DFT results

Formula; Symmetry; Method; Computed gap of one spin [eV]
Ag3Co2Br8; C2/m; DFT-HSE06; 3.02
BiPdF6; Fm-3m; DFT-HSE06; 2.88
SrLa2Mn2O7; I4mm; DFT-HSE06; 4.69
Mg(BF4)3; P6_3/m; DFT-HSE06; 11.40